First-principles data

Mg₂HfIr₂Ag (P4/mmm, #123) / r2SCAN / unit cell volume: 200.0 Å³ / number of atoms in the cell: 12
Si5Ge3Sn2 (R3m) / HSE06 / unit cell volume (hexagonal axes, 30 atoms): 708.3 Å³
MgTaIr₂ (Pmmm, #47) / PET-MAD-S 1.6 (machine-learned potential) / unit-cell volume: 62.51 Å³ / number of formula units Z: 1
CoAl₄ (I4/m, #87) / PBEsol / volume of the unit cell (10 atoms): 138.9 Å³ / volume per atom: 13.89 Å³